First-principles data

r²SCAN+rVV10 with HSE06 band edges run on R32 Ni3Se2(01-12) on P21/c SrBiO3(010) (remark: this method failed a lab check: a barrier's change between two metals on one substrate) finished: Schottky barrier Φ_n = 0.54 eV, Schottky barrier Φ_p = 0.55 eV
r²SCAN with HSE06 band edges run on CoSi2–Si (110) interface, with S segregated at the interface (remark: this method failed its lab check) finished: Schottky barrier Φ_n = 0.37 eV, Schottky barrier Φ_p = 0.75 eV
r²SCAN+rVV10 with HSE06 band edges run on cubic HfO2 (110) covered by fcc Pt (111), lattice match 3 (remark: this method failed a lab check: a barrier's change between two metals on one substrate) finished: Schottky barrier Φ_n = 2.87 eV, Schottky barrier Φ_p = 2.56 eV; vs expt.: Pt on HfO2: Schottky barrier for electrons = 3.3 eV (film, from band gap minus valence band offset, XPS), Schottky barrier for holes = 2.8 eV (film, 298 K, insulator valence band top to Pt Fermi level, XPS valence band spectra)
r²SCAN+rVV10 with HSE06 band edges run on cubic K2SiF6 (111) covered by hexagonal NbN (10-10) (remark: this method failed a lab check: a barrier's change between two metals on one substrate) finished: Schottky barrier Φ_n = 5.73 eV, Schottky barrier Φ_p = 4.47 eV
r²SCAN with HSE06 band edges run on Mo3Ge–AlGaN2 (10-10) interface (remark: this method failed its lab check) finished: Schottky barrier Φ_n = 1.82 eV, Schottky barrier Φ_p = 2.36 eV
r²SCAN+rVV10 with HSE06 band edges run on tetragonal ZrO2 (001) covered by cubic LuMg (100) (remark: this method failed a lab check: a barrier's change between two metals on one substrate) finished: Schottky barrier Φ_n = 0.86 eV, Schottky barrier Φ_p = 4.83 eV
r²SCAN with HSE06 band edges run on Nb3Pb–AlGaN2 (000-1) interface (remark: this method failed its lab check) finished: Schottky barrier Φ_n = 2.01 eV, Schottky barrier Φ_p = 2.17 eV
r²SCAN+rVV10 with HSE06 band edges run on Rh (111)/baddeleyite-type ZrO2 (001) stack finished: Schottky barrier Φ_n = 1.74 eV